Computed values

DFT-r2SCAN predicts that trigonal Si6C5Sn (P3m1, No. 156) (external pressure of 1.5 GPa) has a density of states N(E) averaged over approximately EF ± 0.4 eV of 0.224 states/eV per atom.
DFT-HSE06 gives trigonal Mg3Sc9O2 (P-3m1, No. 164) a density of states N(E) averaged over approximately EF ± 0.4 eV of 0.665 states/eV per atom.
OFR2 gives Co4PdPtNi6 (P3m1) (1 + 1 superlattice) a density of states N(E) averaged over approximately EF ± 0.4 eV of 1.180 states/eV per atom, a spin polarization near EF of -69.42 % and a maximum local spin moment of 1.837 Bohr magnetons.
DFT-PBEsol gives neutral antisite copper on the strontium sublattice in tetragonal SrCu3O4 (P4/mmm, No. 123) (32-atom supercell) a density of states N(E) averaged over approximately EF ± 0.4 eV of 0.398 states/eV per atom, a spin polarization near EF of 10.28 %, a total spin moment ms of the cell of 1.732 Bohr magnetons and a maximum local spin moment of 0.283 Bohr magnetons.